Crystal  Symmetry  Functional  Remark  E_f [eV per atom]
hexagonal YTi3N4  P63/mmc, no. 194  LDA  doubtful: it includes the strain energy of another functional's geometry  -2.08